Simulation summary

compound & space group & theory & remark & result \\
\hline
RuZr$_{5}$ & P4/mmm & r²SCAN+D3(BJ) & - & unit-cell volume 125.1 Å³; number of atoms in the cell 6 \\
AgNaBr$_{2}$ & P4/mmm & BLYP & - & unit cell volume 111.8 Å³; number of atoms in the cell 4; volume per atom 27.94 Å³ \\
ScAgSeS & R3m & r²SCAN & - & cell volume V (hexagonal axes) 268.4 Å³; number of atoms in the cell 12 \\
SnCSi$_{22}$ & Amm2 & GFN1-xTB (tight binding) & - & volume of the conventional unit cell 1014 Å³; number of formula units Z 2; volume per atom 21.12 Å³ \\
AlInLi$_{2}$Se$_{2}$S$_{2}$ & C2 & r²SCAN & - & conventional cell volume 362.6 Å³; number of formula units Z 2 \\
Ta5Nb3Mn4In4 & I4mm & LDA & - & unit-cell volume 515.8 Å³; number of formula units Z 2 \\
BiLiO$_{3}$ & Pccn & r²SCAN & - & unit cell volume 470.0 Å³; number of atoms in the cell 40; volume per atom 11.75 Å³ \\
Al$_{6}$CuPt$_{2}$ & P$\bar{3}$m1 & PET-MAD-S 1.6 (machine-learned potential) & - & unit cell volume 151.6 Å³; number of formula units Z 1; volume per atom 16.84 Å³ \\
Al$_{4}$GeSb$_{2}$Te & I$\bar{4}$2m & HISS+SOC & - & volume of the conventional unit cell 444.4 Å³; number of atoms in the cell 16; volume per atom 27.78 Å³ \\
MgIn2Sc3Cu6 & Immm & PBEsol & - & cell volume 377.4 Å³; number of atoms in the cell 24; volume per atom 15.72 Å³ \\
Pb$_{3}$InLa$_{6}$ & Pmm2 & r²SCAN & doubtful: it relaxed to a cell whose proportions differ from the given one's by over 8% & cell volume V 344.6 Å³; number of formula units Z 1 \\
HP1-SiS$_{2}$ & P2$_{1}$/c & HSE06+D3 & - & cell volume V 287.1 Å³; number of formula units Z 4 \\